First-principles data

crystal & space group & method & result \\
\hline
LiSb3O4Br2 & Amm2 & r2SCAN & unit cell volume (20 atoms) 352.6 Å³ \\
Sc5RhPd4 & P4/mmm & SevenNet-0 (machine-learned potential) & unit cell volume 180.2 Å³; number of atoms in the cell 10; volume per atom 18.02 Å³ \\